Computed values

formula  space group  functional  effective density of valence states at 300 K [per cm³]  distance to the next valence band of its spin [eV]
triclinic F8 H2 K1 Rh1  P-1, #2  r2SCAN+rVV10  1.3e+21  0.47